First-principles data

Compound & Symmetry & Method & Vibrational entropy at 50 K [J/(mol K)] & Vibrational entropy at 100 K [J/(mol K)] & Vibrational entropy at 200 K [J/(mol K)] & Vibrational entropy at 298 K [J/(mol K)] & Vibrational entropy at 600 K [J/(mol K)] & Vibrational entropy at 1000 K [J/(mol K)] & measured \\
\hline
VHfSi & P4/nmm, No. 129 & r²SCAN & 4.8 & 20.1 & 51.6 & 76.2 & 125.1 & 162.3 & - \\
NbGaO$_4$ & C2/m, No. 12 & r²SCAN & 4.2 & 22.2 & 66.6 & 106.8 & 194.4 & 266.4 & - \\
Cu$_2$YF$_6$ & C2/m, No. 12 & r²SCAN & 27.0 & 81.0 & 180.9 & 256.5 & 403.2 & 515.7 & - \\
Ga$_2$Ru & Fddd, No. 70 & r²SCAN & 5.7 & 26.4 & 64.8 & 91.8 & 142.2 & 180.0 & - \\
Zn$_4$B$_6$O$_{12}$S & I-43m, No. 217 & r²SCAN & 12 & 58 & 172 & 283 & 568 & 828 & - \\
Au$_5$Cs$_7$O$_2$ & Immm, No. 71 & r²SCAN & 263 & 458 & 676 & 809 & 1049 & 1226 & - \\
Ni2InSbO6 & R3 & r2SCAN+U & 8 & 37 & 112 & 180 & 329 & 451 & - \\
C$_{12}$H$_8$FeMoN$_2$O$_4$ & P2$_1$/m, No. 11 & r2SCAN+rVV10 & 36 & 98 & 216 & 316 & 585 & 854 & - \\
RhGaSr$_3$O$_6$ & R-3c, No. 167 & r²SCAN & 14 & 64 & 166 & 249 & 420 & 557 & - \\
K2Mn3V2O8(CO3) & P63/m & r2SCAN+U & 27 & 108 & 272 & 401 & 676 & 902 & - \\
ZrBaO$_3$ & Imma, No. 74 & r²SCAN & 11.5 & 38.5 & 89.0 & 128.0 & 206.5 & 268.0 & ZrBaO3 (Pm-3m): standard entropy 29.8 cal/(mol K) (298 K) \\
MgB4 & Pnma & r²SCAN & 1.0 & 7.5 & 27.0 & 49.5 & 110.5 & 167.0 & standard entropy 51.9 J/(mol K) (298 K) \\
eta-UO$_3$ & - & r²SCAN & 7.6 & 25.6 & 61.6 & 90.4 & 151.2 & 200.0 & UO3 (phase not stated): standard entropy 96.1 J/(mol K) (298 K) \\
MoV$_2$F$_8$ & C2/m, No. 12 & r2SCAN+U & 16 & 63 & 166 & 251 & 426 & 561 & - \\
MgZn2-type CdCu$_2$ & - & r²SCAN & 14.4 & 44.1 & 87.6 & 115.5 & 166.8 & 204.9 & - \\
CrAgF$_6$ & P-1, No. 2 & r2SCAN+U & 21.6 & 61.6 & 136.8 & 197.6 & 322.4 & 420.8 & - \\
InBiS & C2/m, No. 12 & r2SCAN+rVV10 & 27.3 & 57.3 & 99.9 & 127.5 & 178.5 & 216.3 & - \\
In$_3$CsO$_5$ & Pnma, No. 62 & r²SCAN & 27.9 & 76.5 & 162.9 & 232.2 & 373.5 & 484.2 & - \\
ZrCu$_4$Te$_4$ & I-42m, No. 121 & r2SCAN+rVV10 & 53.1 & 144.9 & 276.3 & 360.9 & 514.8 & 629.1 & - \\
BaMg2Al2N4 & Cm & r²SCAN & 7.2 & 30.6 & 89.1 & 145.8 & 276.3 & 385.2 & - \\
CuBiCaS$_3$ & P2$_1$/m, No. 11 & r²SCAN & 28.8 & 79.8 & 161.4 & 216.6 & 318.0 & 393.6 & - \\
InAlO3 & P63/mmc & r²SCAN & 3.5 & 15.0 & 46.5 & 77.5 & 150.0 & 210.0 & - \\
Ir$_2$TiMg & Fm-3m, No. 225 & r²SCAN & 8.0 & 32.0 & 78.4 & 112.4 & 178.4 & 228.4 & - \\
Rh$_7$Sc$_4$Ge$_6$ & Im-3m, No. 229 & r²SCAN & 36 & 155 & 376 & 529 & 814 & 1028 & - \\